{"formula": "Sc4InN5", "sg": "I4/mmm", "xc": "PBE", "volume of the unit cell [Å³]": 236.3, "number of formula units Z": 2}
{"formula": "Ca2CoNiIn4", "sg": "Amm2, no. 38", "xc": "MACE-MPA-0 (machine-learned potential)", "unit cell volume [Å³]": 351.4, "number of atoms in the cell": 16, "volume per atom [Å³]": 21.96}
{"formula": "cubic SrSnO3", "xc": "PBEsol", "unit cell volume [Å³]": 67.12, "number of atoms in the cell": 5, "volume per atom [Å³]": 13.42}
{"formula": "CaBi30TcSe40S8", "sg": "P1, no. 1", "xc": "r2SCAN+rVV10", "cell volume V [Å³]": 2358, "number of atoms in the cell": 80}
{"formula": "Pd4PtInP", "sg": "P4/mmm, no. 123", "xc": "r2SCAN", "cell volume [Å³]": 108.9, "number of formula units Z": 1, "volume per atom [Å³]": 15.56}
{"formula": "NaKH2", "sg": "P4/mmm, no. 123", "xc": "PBEsol", "volume of the unit cell (4 atoms) [Å³]": 72.18}
{"formula": "NaLiMgMn3O8", "sg": "R3m, no. 160", "xc": "PBE", "unit cell volume (hexagonal axes) [Å³]": 451.6, "number of atoms in the cell": 42}
{"formula": "Co2PtNiAl4", "sg": "Amm2, no. 38", "xc": "SevenNet-0 (machine-learned potential)", "cell volume V [Å³]": 201.2, "number of formula units Z": 2, "volume per atom [Å³]": 12.57}